DFT results

Calculations on FPRaZn (space group P4/nmm) with PBEsol, harmonic yield an upper edge of the PBEsol phonon spectrum of 325 cm-1, a largest imaginary phonon frequency from PBEsol (shown as negative, 0 if none) of 0 cm-1, a lowest Γ-point optical phonon frequency (PBEsol, negative if imaginary) of 62 cm-1, a constant-volume heat capacity at 298 K (PBEsol, harmonic approximation) of 93.6 J/(mol K), a Zn-projected mean phonon frequency from PBEsol of 128 cm-1 and a PBEsol rms displacement of Zn along one axis at 298 K of 0.103 angstrom.
Calculations on La2ZnCoO6 (space group R-3) with PBEsol, harmonic yield an upper edge of the PBEsol phonon spectrum of 669 cm-1, a largest imaginary phonon frequency from PBEsol (shown as negative, 0 if none) of 0 cm-1, a lowest Γ-point optical phonon frequency (PBEsol, negative if imaginary) of 63 cm-1 and a constant-volume heat capacity at 298 K (PBEsol, harmonic approximation) of 204 J/(mol K).